First-principles data

Q: What does HSE06 give for cubic strontium calcium ruthenium hydride (SrCaRuH6) in F-43m (remark: doubtful: it includes the strain energy of another functional's geometry)?
A: The excess enthalpy over a mechanical mixture of Fm-3m Sr2RuH6 and Fm-3m Ca2RuH6 is 11.02 meV per atom.